We ran BSE on r2SCAN on Rb₂CN₂ [#12] and found that its C K-edge linear dichroism is 18.90 Mb and its BSE core-exciton binding energy of the first C K-edge peak is 2.8 eV.